First-principles data

When IrPt3Ni3 in R-3 is calculated with PBEsol+DMFT, the electronic specific-heat coefficient γ is 39.851 mJ/(mol K²). We ran r²SCAN on Mo6NbTi in Amm2, no. 38 and found that its energy above the ground-state hull is 27 meV/atom, its atomisation energy per atom is 5.71 eV/atom, its density of states at the Fermi energy is 0.55 per eV per atom, its unenhanced Sommerfeld coefficient γ is 10.40 mJ/(mol K²) and its crystal density is 9.38 g/cm³.